{"compound": "barium aluminum tin arsenide Ba2AlSnAs", "space_group": "P21/m", "method": "r2SCAN meta-GGA", "avg. 1NN shell distance (Al site) [Å]": 2.375}